Computed values

monteponite (CdO) / DFT (PBEsol) / lattice constant a 4.690 Å / density 8.267 g/cm³ / mean distance to the nearest neighbour 2.345 Å / shortest distance from Cd to its first shell of neighbours 2.345 Å / longest distance from Cd to its first shell of neighbours 2.345 Å; vs measured: a = 4.695 Å (cubic), density 8.15 g/cm³ (rock-salt)
Fe<sub>2</sub>CoPtNi<sub>4</sub> (#25) / DFT (PBEsol) / lattice constant a 3.563 Å / lattice constant b 3.607 Å / lattice constant c 7.022 Å / density 11.05 g/cm³ / mean distance to the nearest neighbour 2.469 Å
ThCr2Si2-type PrCo2Si2, +0.8% biaxial strain in the (001) plane / CHGNet 0.3.0 (machine-learned potential) / energy relative to the unstrained cell 0.757 meV/atom / mean in-plane stress, positive in tension 1.039 GPa
Ca<sub>2</sub>Mn<sub>2</sub>PdSb<sub>4</sub> (#99) / r2SCAN meta-GGA / largest atomic moment 4.08 μB / magnetisation 0.00 T / size of the spin polarisation at Fermi level 0.0 % / lead of parallel spins over the best other order -220 meV per magnetic atom
CuFeSeS (#35), share: 10 / HSE06 with 10% exact exchange / band gap by HSE06 with 10% exact exchange 0.71 eV
TlRuO4 (C2/c) / r2SCAN meta-GGA / formation energy -0.8 eV per atom
Li2CN2 (I4/mmm), +1% uniaxial strain along [001] / DFT (PBE) / hole mass (harmonic mean over directions) 1.169 m_e / energy relative to the unstrained cell 0.343 meV/atom / uniaxial stress, positive in tension 0.959 GPa
Pt<sub>2</sub>Al<sub>3</sub> (#164), +0.5% uniaxial strain along [0001] / MACE-MPA-0 (machine-learned potential) / volume 16 Å³ per atom